According to r²SCAN+rVV10, CaAc2TlN (P4/mmm) has a solar absorptance of an opaque sample of 53 %, a fraction of daylight transmitted by a 10-nm-thick film of 31 %, an energy width ΔE of the hyperbolic window of 0.00 eV and a ⟨ε2^inter⟩ (800–2500 nm) of 21.

At the r²SCAN+rVV10 level, C6H14CuN8O10 (P-1) shows an electron occupation of the 2p subshell per nitrogen atom of 3.5, a barycentre of the filled part of the N 2p band referenced to the valence band edge Ev of -5.97 eV, an electron occupation of the 1s subshell per hydrogen atom of 0.5 and a barycentre of the filled part of the H 1s band referenced to the valence band edge Ev of -7.32 eV.

At the DFT-r2SCAN level, Ca2Pt3In5 (Cmc21) shows a Pt–In nearest-neighbor distance of 2.72 Å and a Ca–Pt nearest-neighbor distance of 2.90 Å.

According to DFT-r2SCAN, Ti4AlSi7 (I-4m2) has a main component Vzz of the EFG tensor at Al of -0.59 ×10²¹ V/m², an aluminum electric field gradient (EFG) asymmetry parameter of 0.00, an Al quadrupolar coupling constant CQ (absolute value) of 2.09 MHz and a highest Al NQR frequency of 0.626 MHz.